crystal  space group  case  functional  remark  result
AgCuCoSn  No. 47  -  OFR2  -  density of electronic states g(E) within roughly 0.4 eV on either side of the Fermi level 0.702 states/eV per atom
RuBa2F8  C2/m  -  r2SCAN meta-GGA  has imaginary modes  min. phonon freq. (imag. as negative) -13 cm^-1; max. phonon frequency 680 cm^-1; highest zone-centre LO frequency 680 cm^-1
YPb$_{3}$  No. 139  -  r2SCAN meta-GGA  -  magnetization M 0.00 μB per atom
Al$_{3}$O$_{3}$N  No. 166  -  r2SCAN meta-GGA  -  single-crystal elastic constant C11 461 GPa; single-crystal elastic constant C12 141 GPa; single-crystal elastic constant C13 96.9 GPa; single-crystal elastic constant C33 516 GPa; single-crystal elastic constant C44 137 GPa; single-crystal elastic constant C14 52.5 GPa
SbOSe  No. 5  300 K  r2SCAN+rVV10  -  50% quantile of the κ$_{L}$-weighted phonon frequency distribution for a 100 nm grain size 46 cm^-1; 90% quantile of the κ$_{L}$-weighted phonon frequency distribution for a 100 nm grain size 225 cm^-1
In$_{3}$AsTe$_{3}$  No. 8  electrons as charge carriers  HSE06 with spin–orbit coupling  -  thermopower S with 1e+18 carriers/cm³ at 600 K -267 uV/K; thermopower S with 1e+19 carriers/cm³ at 600 K -121 uV/K
Sr$_{2}$MnZrS$_{5}$  No. 36  -  r2SCAN and PBEsol+U  -  frequency of the most intense IR-active phonon 140 cm^-1; intensity of the strongest infrared line 1024 km/mol; sum of IR intensities 4518 km/mol; highest infrared-active longitudinal optical mode frequency 359 cm^-1
ordered Co$_{2}$Si$_{0.5}$Ge$_{0.5}$  No. 74  constrained to the Pd$_{4}$SiGe lattice  r2SCAN meta-GGA  doubtful; without LO-TO splitting  ω$_{max}$(Γ) 399 cm^-1
KAsOF$_{4}$  No. 14  electrons as charge carriers  r2SCAN with spin–orbit coupling  -  maximum S²σ/τ at 300 K 3.9 ×10¹⁰ W/(m K² s); maximum S²σ/τ at 600 K 9.5 ×10¹⁰ W/(m K² s); maximum S²σ/τ at 900 K 15 ×10¹⁰ W/(m K² s)
RuP$_{3}$O$_{9}$  No. 2  -  r2SCAN meta-GGA  -  Weiss temperature θ$_{W}$ -11 K
Mo3AuN  Pm-3m  -  r2SCAN meta-GGA  -  Mo–N nearest-neighbor distance 2.06 Å; Mo–Au nearest-neighbor distance 2.91 Å
DyCr4Al8  I4/mmm  -  r2SCAN meta-GGA  -  largest sphere-integrated spin magnetic moment (4f moments omitted) 2.89 μB; ΔE (lowest non-altermagnetic order minus lowest altermagnetic order) -205 meV per magnetic atom
LiScNiGe  No. 216  -  r2SCAN shifted to the HSE06 gap  -  α$_{dir}$(589 nm) 35 per μm; photovoltaic efficiency limit of a 0.5 μm film from direct optical transitions 18.8 %
CsTmMnTe$_{3}$  No. 63  -  r2SCAN+rVV10  4f levels left out  energy above the convex hull 0.0 meV per atom; density 5.79 g/cm3; total mag. moment w/o 4f contribution 0.00 μB per formula unit; spin-orbit-corrected formation energy per atom -1.303 eV per atom
Rb(O2)4F6  P-1  -  r2SCAN+rVV10  -  splitting between the top valence band and the next same-spin band 0.01 eV
SrSn$_{3}$S$_{4}$  No. 6  -  HSE06 hybrid DFT  -  calculated bandgap energy 1.55 eV